We ran DFT (r2SCAN) on Y7Rh2Te2 (Imm2, #44) and found that its ⟨V_Bader⟩(Y) is 20.0 Å³, its ⟨V_Bader⟩(Rh) is 38.9 Å³ and its ⟨V_Bader⟩(Te) is 39.9 Å³.
We ran DFT (r2SCAN) on Ni2IrPdAl4 (R-3m, #166) and found that its ⟨V_Bader⟩(Ni) is 15.4 Å³, its ⟨V_Bader⟩(Ir) is 27.5 Å³, its ⟨V_Bader⟩(Pd) is 23.1 Å³ and its ⟨V_Bader⟩(Al) is 5.5 Å³.
When K3YIn2O6 (C2/m, #12) is calculated with DFT (r2SCAN), the ⟨V_Bader⟩(K) is 17.6 Å³, the ⟨V_Bader⟩(Y) is 12.5 Å³, the ⟨V_Bader⟩(In) is 12.4 Å³ and the ⟨V_Bader⟩(O) is 14.9 Å³.
When Ba2RuCuGa6 (R-3m, #166) is calculated with DFT (r2SCAN), the ⟨V_Bader⟩(Ba) is 27.5 Å³, the ⟨V_Bader⟩(Ru) is 22.0 Å³, the ⟨V_Bader⟩(Cu) is 18.6 Å³ and the ⟨V_Bader⟩(Ga) is 20.7 Å³.
When La12AgAl3 (P4/mmm, #123) is calculated with DFT (r2SCAN), the ⟨V_Bader⟩(La) is 29.4 Å³, the ⟨V_Bader⟩(Ag) is 35.3 Å³ and the ⟨V_Bader⟩(Al) is 36.1 Å³.
When C15H8Cl4N2O (P-1) is calculated with r2SCAN+rVV10, the ⟨V_Bader⟩(C) is 9.1 Å³, the ⟨V_Bader⟩(H) is 5.7 Å³, the ⟨V_Bader⟩(O) is 18.4 Å³, the ⟨V_Bader⟩(N) is 14.2 Å³ and the ⟨V_Bader⟩(Cl) is 29.3 Å³.
When CaZnBi (C2/m, #12) is calculated with r2SCAN+rVV10, the ⟨V_Bader⟩(Ca) is 15.5 Å³, the ⟨V_Bader⟩(Zn) is 21.6 Å³ and the ⟨V_Bader⟩(Bi) is 45.6 Å³.
We ran DFT (r2SCAN) on GdAuIn (P-62m, #189) and found that its ⟨V_Bader⟩(Gd) is 18.4 Å³, its ⟨V_Bader⟩(Au) is 28.3 Å³ and its ⟨V_Bader⟩(In) is 23.1 Å³.
We ran DFT (r2SCAN) on La3Cu2Sn7 (Cmmm, #65) and found that its ⟨V_Bader⟩(La) is 24.3 Å³, its ⟨V_Bader⟩(Cu) is 16.6 Å³ and its ⟨V_Bader⟩(Sn) is 28.7 Å³.
When Tb3Ru4Al12 (P63/mmc, #194) is calculated with DFT (r2SCAN), the ⟨V_Bader⟩(Tb) is 17.4 Å³, the ⟨V_Bader⟩(Ru) is 35.1 Å³ and the ⟨V_Bader⟩(Al) is 10.4 Å³.
We ran DFT (r2SCAN) on V2FeCoP2 (Pmc21, #26) and found that its ⟨V_Bader⟩(V) is 9.3 Å³, its ⟨V_Bader⟩(Fe) is 10.2 Å³, its ⟨V_Bader⟩(Co) is 10.4 Å³ and its ⟨V_Bader⟩(P) is 14.3 Å³.
When Y6GeAs2Se3 (C2/m, #12) is calculated with DFT (r2SCAN), the ⟨V_Bader⟩(Y) is 15.9 Å³, the ⟨V_Bader⟩(Ge) is 34.0 Å³, the ⟨V_Bader⟩(As) is 33.3 Å³ and the ⟨V_Bader⟩(Se) is 32.9 Å³.